First-principles data

| Formula | Symmetry | System | Theory | Result | measured |
|---|---|---|---|---|---|
| Co₄Ir₃ | I4/mmm | - | r2SCAN | convex hull distance ΔE_hull 57 meV/atom; cohesive energy 5.70 eV atom⁻¹; density of states at the Fermi energy 0.97 per eV per atom; unenhanced Sommerfeld coefficient γ 15.96 mJ/(mol K²); crystallographic density D_x 15.38 g/cm3; formation enthalpy with spin-orbit coupling 0.051 eV atom⁻¹ | - |
| Y6BiAs3Se2 | C2/m | - | r2SCAN+rVV10 | convex hull distance ΔE_hull 27 meV/atom; cohesive energy 5.42 eV atom⁻¹; density of states at the Fermi energy 0.29 per eV per atom; unenhanced Sommerfeld coefficient γ 8.3 mJ/(mol K²); crystallographic density D_x 6.15 g/cm3; formation enthalpy with spin-orbit coupling -1.816 eV atom⁻¹ | - |
| YCrAl11 | C2/m | - | r2SCAN | convex hull distance ΔE_hull 48 meV/atom; cohesive energy 3.78 eV atom⁻¹; density of states at the Fermi energy 0.39 per eV per atom; unenhanced Sommerfeld coefficient γ 12.0 mJ/(mol K²); crystallographic density D_x 3.34 g/cm3 | - |
| Ti₃Co₂Rh | P4/mmm | - | r2SCAN | convex hull distance ΔE_hull 0.0 meV/atom; cohesive energy 5.37 eV atom⁻¹; density of states at the Fermi energy 0.72 per eV per atom; unenhanced Sommerfeld coefficient γ 10.14 mJ/(mol K²); crystallographic density D_x 7.29 g/cm3 | - |
| Mg₂V₂O₇ | C2/c | - | r2SCAN | heat capacity C_v at 50 K 29 J/(mol K); heat capacity C_v at 100 K 78 J/(mol K); heat capacity C_v at 200 K 154 J/(mol K); heat capacity C_v at 298 K 196 J/(mol K); heat capacity C_v at 600 K 246 J/(mol K); heat capacity C_v at 1000 K 263 J/(mol K) | Mg2V2O7 (phase not stated): heat capacity = 201.79 J/(mol K) (298 K) |
| Ba₆P₂ON | C2/m | - | r2SCAN+rVV10 | convex hull distance ΔE_hull 70 meV/atom; cohesive energy 4.14 eV atom⁻¹; density of states at the Fermi energy 0.36 per eV per atom; unenhanced Sommerfeld coefficient γ 8.4 mJ/(mol K²); crystallographic density D_x 5.17 g/cm3 | - |
| Ca2Ag3 | Cmce | - | r2SCAN | convex hull distance ΔE_hull 30 meV/atom; cohesive energy 2.82 eV atom⁻¹; density of states at the Fermi energy 0.45 per eV per atom; unenhanced Sommerfeld coefficient γ 5.30 mJ/(mol K²); crystallographic density D_x 5.47 g/cm3 | - |
| KCu₂VSe₄ | Ama2 | - | r2SCAN, harmonic, at constant volume | harmonic heat capacity C_V at 298 K (r2SCAN) 187.2 J/(mol K) | - |
| FeTaO4 | Cmmm | - | a learned potential, harmonic, on a structure that the potential relaxed and DFT didn't | ω_upper/ω_lower of the lowest phonon gap (MLIP, 1 if none) 1; E_ZP (ML potential) 69.0 meV/atom; S_vib (298 K, MLIP) 111.6 J/(mol K) | - |
| LaCuGa | C2/m | - | r2SCAN | convex hull distance ΔE_hull 29 meV/atom; cohesive energy 4.03 eV atom⁻¹; density of states at the Fermi energy 0.63 per eV per atom; unenhanced Sommerfeld coefficient γ 4.47 mJ/(mol K²); crystallographic density D_x 6.99 g/cm3 | - |
| Hf3Pd3Al2 | P63/mcm | - | r2SCAN | convex hull distance ΔE_hull 5 meV/atom; cohesive energy 5.56 eV atom⁻¹; density of states at the Fermi energy 0.50 per eV per atom; unenhanced Sommerfeld coefficient γ 9.44 mJ/(mol K²); crystallographic density D_x 10.83 g/cm3; formation enthalpy with spin-orbit coupling -0.743 eV atom⁻¹ | - |
| Y4PTeSe2 | P2/m | - | r2SCAN+rVV10 | convex hull distance ΔE_hull 42 meV/atom; cohesive energy 5.52 eV atom⁻¹; density of states at the Fermi energy 0.36 per eV per atom; unenhanced Sommerfeld coefficient γ 6.80 mJ/(mol K²); crystallographic density D_x 5.62 g/cm3; formation enthalpy with spin-orbit coupling -1.915 eV atom⁻¹ | - |
| Cr₂Co₃Ir₃ | Fmmm | +0.75% [100] uniaxial strain | PBEsol+DMFT | linear specific heat coefficient γ 44.552 mJ/(mol K²) | - |
| Ti₈VGe₂ | C2/m | - | r2SCAN | convex hull distance ΔE_hull 97 meV/atom; cohesive energy 4.81 eV atom⁻¹; density of states at the Fermi energy 0.81 per eV per atom; unenhanced Sommerfeld coefficient γ 21.0 mJ/(mol K²); crystallographic density D_x 5.24 g/cm3 | - |
| Cu2BeGeS4 | I-42m | - | r2SCAN | S_vib(50 K) 18.4 J/(mol K); S_vib(100 K) 60.8 J/(mol K); S_vib(200 K) 143.2 J/(mol K); S_vib(298 K) 208.0 J/(mol K); S_vib(600 K) 336.8 J/(mol K); S_vib(1000 K) 436.0 J/(mol K) | - |
| Pd₄AuGa | Cmmm | - | r2SCAN | convex hull distance ΔE_hull 66 meV/atom; cohesive energy 4.09 eV atom⁻¹; density of states at the Fermi energy 0.36 per eV per atom; unenhanced Sommerfeld coefficient γ 5.10 mJ/(mol K²); crystallographic density D_x 12.58 g/cm3; formation enthalpy with spin-orbit coupling -0.312 eV atom⁻¹ | - |